Computed values

trigonal ruthenium sesquisilicide in P-3m1 was studied in LDA, where its unit cell volume (5 atoms) equals 69.17 Å³.